Calculated properties

At the r2SCAN meta-GGA level, D022 NbPd3 [I4/mmm] shows a Nb–Pd nearest-neighbor distance of 2.76 Å and a shortest Pd–Pd bond length of 2.76 Å.

At the r2SCAN meta-GGA level, Ge₃Ir₂S₃ [R3̄] shows a mass density of 7.96 g/cm^3, a decomposition energy (negative if stable) of 96 meV/atom and an atomization energy per atom of 4.84 eV/atom. Measurements on IrGe1.5S1.5 (alloy, skutterudite-type, ordered anions, R-3) find a density of 8.12 g/cm³ (298 K, X-ray density).

According to r2SCAN+rVV10 and r2SCAN, BiIn₂GaS₆ [P2₁/m] has a mean energy of the longitudinal polar phonons of 29 meV.

According to r2SCAN meta-GGA, SD-Li₂PO₂N has a distance to the convex hull of 0.0 meV/atom, an atomization energy per atom of 4.89 eV/atom and a mass density of 2.65 g/cm^3.

At the DFT (PBEsol) level, BaHBrCl [Pm] (remark: without LO-TO splitting) shows a top zone-centre optical mode of 4128 cm^-1.

According to DFT (PBEsol), Lu₅Co₄Cu [P4/mmm] has a magnetic moment of 0.04 μ_B/atom.

At the r2SCAN meta-GGA level, Ti2FeRh [Fm-3m] shows an unscreened Drude plasma frequency ħω_p of 4.65 eV, a first (lowest) plasmon energy of 12.60 eV, a solar absorptance of an opaque sample of 42 %, a visible light transmittance of a 10 nm film of 19 % and a mean imaginary dielectric constant ε₂ due to interband transitions at wavelengths of 800 to 2500 nm of 30.

At the PBEsol+DMFT level, V₂AuS₄ [Imm2] shows a largest long-lived d-shell local moment in the paramagnetic state of 0.478 μB, a highest instantaneous on-site magnetic moment of the d electrons of 1.848 μB and a quasiparticle mass enhancement of 1.539.